At the DFT (r2SCAN) level, CsNa(BH4)2 in R-3m shows an electron mass (in the ab plane) of 0.86 m_e and an electron mass (along c) of 0.77 m_e.
According to DFT (r2SCAN), NaBaIrF6 in P312, trigonal has an electron mass (in the ab plane) of 7.3 m_e and an electron mass (along c) of 6.0 m_e.
According to r²SCAN+U+rVV10, Mg3VCl8 in R-3m, rhombohedral has an electron mass (in the ab plane) of 2.3 m_e and an electron mass (along c) of 3.3 m_e.
According to r²SCAN+rVV10, K3UV2Se6 in C2/m, monoclinic has an electron mass (at 17° from [10−1]) of 3.4 m_e, an electron mass (along b) of 6.9 m_e and an electron mass (at 9° from [101]) of 9.6 m_e.